Calculated properties

We ran r2SCAN+rVV10 with HSE06 band edges on the cadmium self-interstitial (Cd_i) in Cd7ZnTe8 (space group F-43m) (in the growth that favours it most) (remark: further charges may be stable) and found that its E_form (EF at midgap) is 1.06 eV. We ran r2SCAN meta-GGA on Ca3Pt2Zn (space group Pnma) and found that its plasma energy ħω_p is 2.78 eV, its √⟨v_F²⟩ is 4.30 ×10⁵ m/s, its ρλ is 28.9 ×10⁻¹⁶ Ω m², its smallest principal plasma frequency is 2.57 eV, its ħω_p (max) is 3.11 eV and its ρ0λ along the best axis is 22.9 ×10⁻¹⁶ Ω m². We ran r2SCAN shifted to the HSE06 gap on K2Ca3Si3O10 (space group C2/c) and found that its direct absorption onset at α = 1 μm⁻¹ is 7.20 eV, its calculated absorption onset relative to the band gap is 0.51 eV, its direct absorption onset at α = 10 μm⁻¹ is 7.97 eV, its α_direct at λ = 589 nm is 0.00 per μm and its ideal PCE at 0.5 μm absorber thickness (direct transitions only) is 0.0 %. We ran r2SCAN meta-GGA on gallium (space group P-1) and found that its Re εr at 633 nm wavelength is -40 and its ε″(633 nm) is 39. We ran r2SCAN meta-GGA on Y2Pt3ZnAl4 (space group P-4m2) and found that its ε2^inter(3 eV) is 7.0 and its ε2^inter(5 eV) is 8.0. We ran r2SCAN+D3(BJ) on K2Na2SnO4 (space group C2/m) and found that its lowest ω_opt(Γ) (< 0 if imaginary) is 121.0 cm^-1, its orientationally averaged electronic relative permittivity εr,∞ is 3.147 and its direction-averaged n(0) is 1.774. We ran r2SCAN meta-GGA on HZO (space group P-4m2) (-1.2% biaxial strain in the (001) plane) and found that its average volume per atom is 10.9 Å³ per atom. We ran r2SCAN meta-GGA on CaPtN (space group P42/mmc) (+1.5% biaxial strain in the (110) plane) and found that its lowest ω_opt(Γ) (< 0 if imaginary) is 56.56 cm^-1. When Ca3Ga4Sn2 (space group C2/m) is calculated with DFT (PBEsol), the formation energy per atom is -0.51 eV/atom. We ran r2SCAN meta-GGA on tricalcium silicate (space group P63mc) (at 300 K) and found that its 50% thermal conductivity accumulation frequency is 81 cm^-1 and its 90% thermal conductivity accumulation frequency is 227 cm^-1. When La3MoN5 (space group I4/mcm) is calculated with r2SCAN meta-GGA, the lanthanum 5d occupation number per atom is 1.4, the VBM-referenced center of mass of the occupied La 5d partial DOS is -2.81 eV, the lanthanum 4f occupation number per atom is 0.2, the VBM-referenced center of mass of the occupied La 4f partial DOS is -1.72 eV, the molybdenum 4d occupation number per atom is 3.8 and the VBM-referenced center of mass of the occupied Mo 4d partial DOS is -4.53 eV. When BaCa4Rh (space group C2/c) is calculated with r2SCAN meta-GGA, the EFG tensor eigenvalue Vzz for Rh is -3.80 ×10²¹ V/m² and the EFG asymmetry (Rh) is 0.73.